First-principles data

[r2SCAN+rVV10] monoclinic Zn2(NH2)Cl3 (#5): cell volume V = 267.4 Å³, number of atoms in the cell = 16